First-principles data

r2SCAN gives scandium cobalt germanide (Sc2Co2Ge) [Immm] a Curie temp. of 404 K, a mean-field critical temperature of 771 K and a Curie-Weiss temperature θ_CW of 771 K.
r2SCAN gives Sr3BO5 [I4/mcm] a Curie temp. of 118 K, a mean-field critical temperature of 261 K and a Curie-Weiss temperature θ_CW of 253 K.
r2SCAN predicts that TlPaVO5 [C2/c] has a Curie temp. of 18 K, a mean-field critical temperature of 23 K, a Curie-Weiss temperature θ_CW of 23 K, a total magnon bandwidth W_mag of 19 meV, a spin-wave exchange stiffness D of 66 meV Å² and an exchange stiffness constant of 0.19 pJ/m.
r2SCAN+U gives strontium copper ruthenium oxide (SrCuRuO6) [C2] a Curie temp. of 14 K, a mean-field critical temperature of 21 K, a Curie-Weiss temperature θ_CW of 21 K, a total magnon bandwidth W_mag of 18 meV, a spin-wave exchange stiffness D of 36 meV Å² and an exchange stiffness constant of 0.12 pJ/m.
r2SCAN predicts that Pd9PtCu2 [P4/mmm] has a Curie temp. of 95 K, a mean-field critical temperature of 131 K, a Curie-Weiss temperature θ_CW of 131 K and a total magnon bandwidth W_mag of 334 meV.
r2SCAN predicts that TaNiIr2 intermetallic [P4/mmm] has a Curie temp. of 244 K, a mean-field critical temperature of 279 K, a Curie-Weiss temperature θ_CW of 279 K and a total magnon bandwidth W_mag of 274 meV.
r2SCAN predicts that YZrGa intermetallic [I4/mmm] has a Curie temp. of 40 K, a mean-field critical temperature of 49 K, a Curie-Weiss temperature θ_CW of 27 K and a total magnon bandwidth W_mag of 209 meV.
r2SCAN predicts that SnTaV2O8 [Cmmm] has a Curie temp. of 101 K, a mean-field critical temperature of 217 K, a Curie-Weiss temperature θ_CW of 217 K and a total magnon bandwidth W_mag of 143 meV.
r2SCAN+U gives thallium tungsten fluoride (Tl2WF7) [Cc] a Curie temp. of 0.58 K, a mean-field critical temperature of 0.77 K, a Curie-Weiss temperature θ_CW of 0.77 K, a total magnon bandwidth W_mag of 0.60 meV, a spin-wave exchange stiffness D of 2.3 meV Å² and an exchange stiffness constant of 0.01 pJ/m.
r2SCAN predicts that ZrNbO4 [I41md] has a Curie temp. of 475 K, a mean-field critical temperature of 699 K, a Curie-Weiss temperature θ_CW of 699 K and a total magnon bandwidth W_mag of 632 meV.
r2SCAN predicts that La2CuFeO6 [R-3] has a Curie temp. of 756 K, a mean-field critical temperature of 974 K, a Curie-Weiss temperature θ_CW of -439 K, a total magnon bandwidth W_mag of 481 meV, a spin-wave exchange stiffness D of 1140 meV Å² and an exchange stiffness constant of 12 pJ/m.
r2SCAN+rVV10 gives bismuth vanadium selenide (Bi2VSe4) [C2/m] a Curie temp. of 26 K, a mean-field critical temperature of 55 K, a Curie-Weiss temperature θ_CW of 52 K, a total magnon bandwidth W_mag of 19 meV, a spin-wave exchange stiffness D of 29 meV Å² and an exchange stiffness constant of 0.19 pJ/m.
r2SCAN predicts that cobalt gallium germanide (Co2GaGe) [P4/mmm] has a Curie temp. of 338 K, a mean-field critical temperature of 437 K, a Curie-Weiss temperature θ_CW of 437 K and a total magnon bandwidth W_mag of 602 meV.
r2SCAN+rVV10 predicts that CrGeSe3 [R-3] has a Curie temp. of 59 K, a mean-field critical temperature of 88 K, a Curie-Weiss temperature θ_CW of 88 K, a total magnon bandwidth W_mag of 31 meV, a spin-wave exchange stiffness D of 55 meV Å² and an exchange stiffness constant of 0.58 pJ/m.
r2SCAN predicts that copper nickel sulfide (CuNi6S8) [R-3] has a Curie temp. of 83 K, a mean-field critical temperature of 100 K, a Curie-Weiss temperature θ_CW of 100 K and a total magnon bandwidth W_mag of 197 meV.
r2SCAN gives Zr5Fe6Al [Immm] a Curie temp. of 781 K, a mean-field critical temperature of 1060 K and a Curie-Weiss temperature θ_CW of 1060 K.
r2SCAN+U gives aluminum vanadium oxide (AlVO3) [Pnma] a Curie temp. of 81 K, a mean-field critical temperature of 116 K, a Curie-Weiss temperature θ_CW of 116 K, a total magnon bandwidth W_mag of 52 meV, a spin-wave exchange stiffness D of 62 meV Å² and an exchange stiffness constant of 1.1 pJ/m.
r2SCAN gives lanthanum silver palladium oxide (La2AgPdO6) [P-1] a Curie temp. of 37 K, a mean-field critical temperature of 50 K, a Curie-Weiss temperature θ_CW of 50 K, a total magnon bandwidth W_mag of 42 meV, a spin-wave exchange stiffness D of 110 meV Å² and an exchange stiffness constant of 0.33 pJ/m.
r2SCAN+U+rVV10 predicts that VCl3·6H2O [P2_1/c] has a Curie temp. of 0.31 K, a mean-field critical temperature of 0.47 K, a Curie-Weiss temperature θ_CW of 0.47 K, a total magnon bandwidth W_mag of 0.24 meV, a spin-wave exchange stiffness D of 0.42 meV Å² and an exchange stiffness constant of 0.00 pJ/m.
r2SCAN+U gives potassium calcium molybdenum fluoride (KCaMoF6) [P-31c] a Curie temp. of 0.46 K, a mean-field critical temperature of 0.58 K, a Curie-Weiss temperature θ_CW of 0.58 K, a total magnon bandwidth W_mag of 0.13 meV, a spin-wave exchange stiffness D of 0.62 meV Å² and an exchange stiffness constant of 0.00 pJ/m.
r2SCAN+U predicts that rubidium chromium oxide (Rb2CrO3) [C2/c] has a Curie temp. of 20 K, a mean-field critical temperature of 126 K, a Curie-Weiss temperature θ_CW of 126 K, a total magnon bandwidth W_mag of 65 meV, a spin-wave exchange stiffness D of 12 meV Å² and an exchange stiffness constant of 0.10 pJ/m.
r2SCAN predicts that strontium gallium titanium oxide (Sr2GaTiO6) [Fm-3m] has a Curie temp. of 127 K, a mean-field critical temperature of 179 K, a Curie-Weiss temperature θ_CW of 179 K and a total magnon bandwidth W_mag of 916 meV.
r2SCAN+U gives MnSbPoO6 [Cc] a Curie temp. of 16 K, a mean-field critical temperature of 22 K, a Curie-Weiss temperature θ_CW of 22 K, a total magnon bandwidth W_mag of 5.1 meV, a spin-wave exchange stiffness D of 14 meV Å² and an exchange stiffness constant of 0.19 pJ/m.
r2SCAN gives Ti3Fe2Rh intermetallic [P4/mmm] a Curie temp. of 761 K, a mean-field critical temperature of 939 K and a Curie-Weiss temperature θ_CW of 939 K.
r2SCAN predicts that Ba2CaPtO6 [Fm-3m] has a Curie temp. of 232 K, a mean-field critical temperature of 301 K, a Curie-Weiss temperature θ_CW of 301 K and a total magnon bandwidth W_mag of 113 meV.
r2SCAN gives Ni5Ru intermetallic [Cmmm] a Curie temp. of 1110 K, a mean-field critical temperature of 1450 K, a Curie-Weiss temperature θ_CW of 1420 K and a total magnon bandwidth W_mag of 1190 meV.
r2SCAN predicts that barium platinum tantalum oxide (BaPtTaO6) [P312] has a Curie temp. of 56 K, a mean-field critical temperature of 97 K, a Curie-Weiss temperature θ_CW of 97 K and a total magnon bandwidth W_mag of 90 meV.